First-principles data

Cs2RuF2IBr3 (No. 42) / GGA-PBEsol / unit cell volume (36 atoms): 1187 Å³
ZrSnS$_{4}$ (P2$_{1}$) / GGA-PBEsol / unit cell volume: 257.2 Å³ / number of formula units Z: 2 / volume per atom: 21.44 Å³
Sc$_{2}$Ni$_{2}$Zn$_{3}$ (C2/m) / r²SCAN / unit-cell volume: 213.6 Å³ / number of formula units Z: 2
Ta$_{5}$C$_{6}$ (P6$_{3}$/mcm) / SevenNet-0 (machine-learned potential) / volume of the conventional unit cell: 265.2 Å³ / number of formula units Z: 2 / volume per atom: 12.05 Å³
NbMnFe (Imma) / r²SCAN / volume of the unit cell: 152.2 Å³ / number of formula units Z: 4 / volume per atom: 12.68 Å³
Cs$_{3}$Al$_{3}$Sb$_{4}$ (P2$_{1}$/c) / r²SCAN / conventional cell volume: 1516 Å³ / number of atoms in the cell: 40
ordered LiSb$_{0.5}$As$_{0.5}$ (P2$_{1}$2$_{1}$2$_{1}$) / r²SCAN / conventional cell volume (16 atoms): 340.0 Å³ / volume per atom: 21.25 Å³
cubic Laves phase NdIr$_{2}$ / PET-OMat (a learned potential that was trained on PBE), at its own relaxed structure and not DFT's / unit cell volume: 455.0 Å³ / number of atoms in the cell: 24